Simulation summary

Within r2SCAN, Ti3ScC4 (space group Pm-3m) is found to have a r2SCAN square-wire resistivity ρ (w = 8 nm, T = 300 K) of 20.8 micro-ohm cm.
Within HSE06, as a correction to r2SCAN+rVV10, the (001) facet of ZnCu2SiSe3S (space group Cm) (remark: about 0.6 eV more on a face of like energy) is found to have a surface ionisation energy calculated with HSE06 of 5.18 eV and a surface hybrid-functional (HSE06) electron affinity at the most stable facet of 3.22 eV.
Within r2SCAN+rVV10, AuF3 (space group P6122) is found to have a computed minimum direct band gap with spin-orbit coupling of 1.92 eV.
Within r2SCAN+rVV10, Ga3InSb4 (space group P-43m) (at 300 K) is found to have a percentage ratio of third-order to harmonic forces under classical thermal sampling of 17, a percent 4-phonon contribution to τ⁻¹ of heat-carrying phonons of 19 and a wave-like tunneling share of κL in percent of 1.